Computed values

YSc2Al2N5 (C2/m) / PBEsol / volume of the unit cell 217.5 Å³ / number of formula units Z 2
Nb14WRh (Cmmm, no. 65) / r²SCAN / volume of the unit cell (32 atoms) 561.0 Å³ / volume per atom 17.53 Å³
platinum / PBE / unit cell volume 62.31 Å³ / number of atoms in the cell 4
Pd6PbSb (P4/mmm, no. 123) / r²SCAN / unit cell volume (Z = 1) 132.9 Å³
Ga2Sb4N3P3 (P3m1) / r²SCAN / volume of the unit cell (Z = 1) 248.6 Å³
NiPdSe2 (Pnnm, no. 58) / r²SCAN / unit-cell volume 136.8 Å³ / number of atoms in the cell 8
LuPt2Si2 (I4/mmm, no. 139) / r²SCAN / cell volume 167.2 Å³ / number of atoms in the cell 10 / volume per atom 16.72 Å³
BaSrZnWO6 (I-4) / r²SCAN / unit cell volume 260.0 Å³ / number of atoms in the cell 20
Y2SiMoO8 (I-4, no. 82) / PBEsol / conventional cell volume (Z = 2) 274.6 Å³
Cu4Zn2SiGeS8 (Amm2, no. 38) / SevenNet-l3i5 (machine-learned potential) / unit cell volume 597.0 Å³ / number of atoms in the cell 32
WMo2GeSi5 (Cmmm, no. 65) / r²SCAN / volume of the unit cell 491.4 Å³ / number of atoms in the cell 36 / volume per atom 13.65 Å³
CaHe2SnF6 (Fm-3m) / PBEsol / unit cell volume 601.4 Å³ / number of atoms in the cell 40